Calculated properties

LiPd2 (Fd-3m), Au substituting for Li, 1 in 8 by DFT-PBEsol -> mean density of states in a window of roughly ±0.4 eV centred on EF 0.474 states/eV per atom
TlAg2SnBr8 (P-1) by DFT-HSE06 -> computed smallest valence-to-conduction band separation at the same k-point 0.64 eV, bandgap calculated with spin–orbit coupling (SOC) 0.48 eV
Zr5C4Cl2 (P-3m1, No. 164) by r2SCAN, for the best-conducting or the mean polarisation (remark: above a zero of ε1 at 1.43 eV that is too damped to count) -> first plasmon energy Ep (best-conducting or mean polarisation) 20.69 eV
CuAgBi intermetallic (P63mc, No. 186), constrained to the CuInBi lattice by DFT-r2SCAN -> lowest ω_opt(Γ) (< 0 if imaginary) 22.92 1/cm
magnesium oxide (MgO), Fe interstitial (Fe_i) by DD-RSH-CAM (remark: further charges may be stable) -> (+/0) level relative to the valence band maximum 7.74 eV, (+/0) level's depth below the conduction band minimum 0.83 eV
Ca3PN (Pm-3m) by HSE06 + spin-orbit coupling -> undoped thermopower S at 900 K with relaxation time inversely proportional to the DOS -238 μV/K
ScPd8Bi2 intermetallic (C2/m, No. 12) by DFT-r2SCAN -> optical reflectivity R at 450 nm 56 %, optical reflectivity R at 550 nm 57 %, optical reflectivity R at 633 nm 59 %, optical reflectivity R at 650 nm 60 %
PdAuTeO6 (C2/c, No. 15) by DFT-r2SCAN -> modulus of rigidity (G) 44.7 GPa, E-modulus 119 GPa, Poisson's ratio (μ) 0.33, D_calc 7.76 g/cm³, modulus of hydrostatic compression 106 GPa, universal anisotropy index A^U 1.1